DFT results

compound	space group	method	remark	result
Pd5FePt2	I4/mmm	GGA-PBEsol	-	VRH Poisson's ratio 0.340; polycrystalline longitudinal elastic wave velocity v_l 4.831 km s⁻¹; isotropic aggregate V_S 2.377 km s⁻¹; Θ_D (elastic) 326.6 K
SnAu2F8	P-1	r²SCAN with spin–orbit coupling	The undoped crystal's own electrons and holes change the coefficient by 10 μV/K or more up to 10¹⁸ per cm³ at 900 K, and the second set's often at heavier doping and lower temperature too. Those values hang on the gap, and on giving electrons and holes the same relaxation time. r2SCAN usually makes a gap too narrow. HSE06 gives these bands a gap of 3.03 eV; The holes are so heavy that they may hop rather than move in bands, which the calculation assumes	electrical conductivity per relaxation time σ/τ of the undoped material at 900 K 0.00018 ×10¹⁸ per Ω m s